First-principles data

Crystal; Symmetry; Method; Result
NaAg₂Tl₃S₆; C2/m; PET-MAD-S 1.6 (machine-learned potential); unit-cell volume (24 atoms) 510.5 Å³
PdNiAu₂Sn₄; P3̄m1; vdW-DF-C09; "unit-cell volume 163.7 Å³; number of formula units Z 1"
B₂In₃N₄P; I4̄m2; DFT (r2SCAN); "unit-cell volume 253.4 Å³; number of formula units Z 2; volume per atom 12.67 Å³"
BaFe₂P₂; I4/mmm; DFT (PBEsol); "unit-cell volume (10 atoms) 171.9 Å³; volume per atom 17.19 Å³"
Li5Mn4O10; P1; DFT (r2SCAN); "unit-cell volume 166.1 Å³; number of formula units Z 1; volume per atom 8.740 Å³"
hafnium(IV) silicate; Ima2; MACE-MPA-0+D3(BJ) (machine-learned potential); unit-cell volume (Z = 4) 606.5 Å³
AlBNP; P3m1; DFT-LDA; "unit-cell volume (Z = 1) 45.02 Å³; volume per atom 11.26 Å³"
SrSc₂IrO₆; P1; DFT (r2SCAN); "unit-cell volume 967.2 Å³; number of formula units Z 8"